DFT results

When AlGaInAs3 (C222_1) is calculated with LDA, the volume of the conventional unit cell (Z = 4) is 573.5 Å³. When SrHgAsF (P4/nmm) is calculated with r2SCAN, the volume of the conventional unit cell is 169.9 Å³ and the number of atoms in the cell is 8. When Cu2GaAlS4 (Fmm2) is calculated with r2SCAN, the volume of the conventional unit cell is 589.4 Å³, the number of atoms in the cell is 32 and the volume per atom is 18.42 Å³. When α-KrF2 (I4/mmm) is calculated with r2SCAN+rVV10, the volume of the conventional unit cell (Z = 2) is 105.4 Å³. We ran r2SCAN on Pt3Ru (P4/mmm) and found that its volume of the conventional unit cell (4 atoms) is 59.32 Å³. When LiKTe (F-43m) is calculated with r2SCAN, the volume of the conventional unit cell (12 atoms) is 353.0 Å³. We ran PBE on TiIr7B (P4/nmm) and found that its volume of the conventional unit cell (18 atoms) is 250.9 Å³ and its volume per atom is 13.94 Å³. We ran PET-OMat-S (machine-learned potential) on LaMnCo (Imma) and found that its volume of the conventional unit cell (Z = 4) is 210.3 Å³ and its volume per atom is 17.53 Å³. When Co3Fe (P-6m2) is calculated with OFR2, the volume of the conventional unit cell (Z = 1) is 42.76 Å³. We ran r2SCAN on InSc2Y3N6 (C2/m) and found that its volume of the conventional unit cell is 319.2 Å³, its number of formula units Z is 2 and its volume per atom is 13.30 Å³. We ran r2SCAN+U on NiCu6Y2Ba4O15 (Cm) and found that its volume of the conventional unit cell is 1492 Å³ and its number of formula units Z is 4. When CuMn3C (R-3m) is calculated with PET-OMat-S (machine-learned potential), the volume of the conventional unit cell (hexagonal axes, 15 atoms) is 171.2 Å³ and the volume per atom is 11.41 Å³. When GaNi6Hf (P4/mmm) is calculated with r2SCAN+SOC, the volume of the conventional unit cell is 94.35 Å³, the number of formula units Z is 1 and the volume per atom is 11.79 Å³. When Co2Mg2H (P4/mmm) is calculated with r2SCAN, the volume of the conventional unit cell (5 atoms) is 60.45 Å³ and the volume per atom is 12.09 Å³. When TiZrPb2O6 (Pmm2) is calculated with PET-OMAD-S+D3(BJ) (machine-learned potential), the volume of the conventional unit cell is 131.9 Å³ and the number of atoms in the cell is 10. When Cu (Fm-3m) is calculated with PW91, the volume of the conventional unit cell is 46.98 Å³ and the number of atoms in the cell is 4.